Calculated properties

formula, symmetry, method, reflectivity for light of wavelength 450 nm [%], reflectivity for light of wavelength 550 nm [%], reflectivity for light of wavelength 633 nm [%], reflectivity for light of wavelength 650 nm [%]
Sc6RhZn2, Immm, r²SCAN, 46, 58, 58, 57
tetragonal AuMg2Sn, P4/mmm, r²SCAN, 74, 75, 84, 85
tetragonal B2CPrRh2, I4/mmm, r²SCAN, 52, 49, 48, 48
hexagonal Al3CoHf3Ni2, P-62m, r²SCAN, 53, 58, 58, 58
trigonal Ca2Se3Y, P-3m1, r²SCAN+rVV10, 13, 6, 7, 9
MnZn3, P63/mmc, r²SCAN, 54, 48, 56, 59
Ca6In2ON, Fm-3m, r²SCAN, 24, 23, 19, 17
rhombohedral BiScSe2, R-3m, r²SCAN+rVV10, 44, 36, 37, 37
cubic GaGeMo6, Pm-3, r²SCAN, 59, 59, 59, 59
orthorhombic AlPt4Sc2Si, Amm2, r²SCAN, 48, 48, 49, 49
tetragonal Ir4PSi, P4/mmm, r²SCAN, 40, 41, 72, 78
tetragonal Nb3P, I-4, r²SCAN, 55, 57, 59, 59
monoclinic Se5Sn5Te, C2/m, r²SCAN+rVV10, 57, 58, 52, 51
orthorhombic Cu4LaSr, Pmmm, r²SCAN, 49, 46, 64, 66
trigonal AsP2Sc3, P-3m1, r²SCAN, 40, 43, 41, 41
orthorhombic SnY6Zn5, Cmmm, r²SCAN, 53, 53, 54, 54
NiRh4Ga3, Pmmm, r²SCAN, 50, 55, 57, 57
Y2Au3Al4Si, P-4m2, r²SCAN, 52, 52, 51, 51
φ-AgIn2, I4/mcm, r²SCAN, 80, 84, 84, 83
orthorhombic CaLa6Mg5, Cmmm, r²SCAN, 57, 59, 65, 66
tetragonal Ga5RuY, P4/mmm, r²SCAN, 52, 49, 53, 54
orthorhombic PtSn3Y, Cmmm, r²SCAN, 53, 56, 56, 56
rhombohedral AuBi2Sr4, R-3m, r²SCAN+rVV10, 51, 37, 32, 32
orthorhombic As3MgNi5, Cmcm, r²SCAN, 45, 52, 59, 59